First-principles data

Compound, Space group, Theory, Result
orthorhombic ZrTa2N4, Cmcm, r2SCAN, imaginary part of the interband dielectric function at 3 eV 3.3; imaginary part of the interband dielectric function at 5 eV 8.5
hexagonal Sc3Co2NiSn3, P-62m, r2SCAN, imaginary part of the interband dielectric function at 3 eV 17; imaginary part of the interband dielectric function at 5 eV 8.9
rhombohedral Ta2Nb3Ru3, R3m, r2SCAN, imaginary part of the interband dielectric function at 0.5 eV 58; imaginary part of the interband dielectric function at 0.75 eV 41; imaginary part of the interband dielectric function at 1 eV 42; imaginary part of the interband dielectric function at 1.25 eV 42; imaginary part of the interband dielectric function at 1.5 eV 45; imaginary part of the interband dielectric function at 2 eV 41
rhombohedral NpPo, R-3m, r2SCAN+rVV10, imaginary part of the interband dielectric function at 3 eV 4.8; imaginary part of the interband dielectric function at 5 eV 10